First-principles data

Q: What does DFT-r2SCAN give for a neutral Cu vacancy in Cu3AsS4 in I-42m (site 2a at 0 0 0, Cu-rich)?
A: The formation energy before geometry optimization is 0.77 eV and the change in total magnetization is 0.0 μ_B.

Task: estimate the DFT-r2SCAN result for a neutral Mg vacancy defect (Vac_Mg) in La4MgRu in No. 216 (Mg-rich regime).
Answer: formation energy before geometry optimization 1.41 eV and change in total magnetization 0.0 μ_B

Task: estimate the DFT-r2SCAN result for a neutral O vacancy defect (Vac_O) in SiO2 in No. 9 (Wyckoff position 4a at (0.46, 0.33, 0.31), O-rich limit).
Answer: formation energy before geometry optimization 6.86 eV and change in total magnetization 0.0 μ_B

Q: What does DFT-r2SCAN give for a neutral Ba vacancy in Ba4Ru3O10 in Cmce (site 8f at 0 0.04 0.36, Ba-rich)?
A: The formation energy before geometry optimization is 6.62 eV and the change in total magnetization is 2 μ_B.

Task: estimate the DFT-r2SCAN result for a neutral Ni vacancy defect (Vac_Ni) in LaNi3 in No. 166 (Wyckoff 6c, x = 0, y = 0, z = 0.33, nickel-rich).
Answer: formation energy before geometry optimization 0.94 eV and change in total magnetization -0.8 μ_B

Task: estimate the DFT-r2SCAN result for a neutral O vacancy defect (Vac_O) in Sr3Cu2O5 in No. 71 (O-rich chemical potentials, position 4j, (x, y, z) = (0.5, 0, 0.1)).
Answer: formation energy before geometry optimization 3.25 eV and change in total magnetization 0.0 μ_B

Task: estimate the DFT-r2SCAN result for a neutral Ta vacancy defect (Vac_Ta) in monoclinic LaTaO4 (Ta-rich regime).
Answer: formation energy before geometry optimization 20.15 eV and change in total magnetization 1 μ_B

Task: estimate the DFT-r2SCAN result for a neutral Mg vacancy defect (Vac_Mg) in CuMg3O4 in No. 65 (Wyck. 2b, frac. coords. 0.5 0 0, Mg-rich environment).
Answer: formation energy before geometry optimization 6.85 eV

Q: What does DFT-r2SCAN give for a neutral Zn vacancy in CaZn2Si2 in I4/mmm (Zn-rich)?
A: The formation energy before geometry optimization is 0.52 eV.

Q: What does DFT-r2SCAN give for a neutral Cu vacancy in Cu2CdSiS4 in Pmn21 (Cu-rich)?
A: The formation energy before geometry optimization is 0.70 eV.

Q: What does DFT-r2SCAN give for a neutral P vacancy defect (Vac_P) in zinc-blende GaP (P-rich regime)?
A: The formation energy before geometry optimization is 4.30 eV and the change in total magnetization is 1 μ_B.

Q: What does DFT-r2SCAN give for a neutral Al vacancy defect (Vac_Al) in ZrAl8C7 in No. 166 (Wyckoff 6c, x = 0, y = 0, z = 0.18, aluminum-rich)?
A: The formation energy before geometry optimization is 6.19 eV.

Task: estimate the DFT-r2SCAN result for a neutral O vacancy defect (Vac_O) in Sr9Sn3O2 in No. 164 (O-rich regime).
Answer: formation energy before geometry optimization 7.00 eV and change in total magnetization 0.1 μ_B

Q: What does DFT-r2SCAN give for a neutral Ge vacancy defect (Vac_Ge) in LaCoGe3 in No. 107 (Wyckoff position 2a at (0, 0, 0.57), Ge-rich limit)?
A: The formation energy before geometry optimization is 1.79 eV and the change in total magnetization is 0.0 μ_B.

Q: What does DFT-r2SCAN give for a neutral Hf vacancy defect (Vac_Hf) in HfB12 in No. 225 (Hf-rich regime)?
A: The formation energy before geometry optimization is 4.49 eV.

Q: What does DFT-r2SCAN give for a neutral Au vacancy in Ca2AuZn4Si3 in P-4m2 (Au-rich)?
A: The formation energy before geometry optimization is 1.47 eV.